DFT results

Formula	Symmetry	Method	Result
LiCe2O3H	Immm	DFT (PBEsol)	unit cell volume (Z = 2) 157.1 Å³
CuAg3	Pm-3m	DFT (PBEsol)	unit cell volume 61.57 Å³; number of atoms in the cell 4; volume per atom 15.39 Å³
Al2S3	Imm2	AM05	unit cell volume (Z = 2) 217.5 Å³
SnSb2Te4	I-4m2	PW91	unit cell volume 481.5 Å³; number of formula units Z 2
TiMnAu6	C2/m	DFT (PBEsol)	unit cell volume 263.0 Å³; number of atoms in the cell 16
Ba3CaO4	Amm2	DFT (r2SCAN)	unit cell volume 321.1 Å³; number of formula units Z 2; volume per atom 20.07 Å³
TaNb3N4	Imm2	PET-MAD-S 1.6 (machine-learned potential)	unit cell volume 170.8 Å³; number of formula units Z 2; volume per atom 10.67 Å³
BaCaPb	Pnma	DFT (r2SCAN)	unit cell volume (12 atoms) 467.2 Å³; volume per atom 38.93 Å³
rocksalt RbBr	Fm-3m	PET-OMAD-S (machine-learned potential)	unit cell volume 320.7 Å³; number of atoms in the cell 8
Li2Si2O5	C2	DFT (r2SCAN)	unit cell volume (Z = 2) 211.5 Å³
HfCu6Si2	P4/mmm	DFT (r2SCAN)	unit cell volume (Z = 1) 116.3 Å³
ZrSnS2Se2	P3m1	rev-vdW-DF2	unit cell volume (6 atoms) 145.6 Å³
Ta2Cu	P4/mmm	DFT (PBE)	unit cell volume 54.48 Å³; number of formula units Z 1
HfSe2Cl2	P-1	HSE06+D3(BJ)	unit cell volume (Z = 2) 240.4 Å³
MgZn5Se2Te4	P3m1	DFT (r2SCAN)	unit cell volume 328.5 Å³; number of formula units Z 1
Ga3Al3NAs5	Pmm2	PET-OMAD-S (machine-learned potential)	unit cell volume 246.1 Å³; number of atoms in the cell 12; volume per atom 20.51 Å³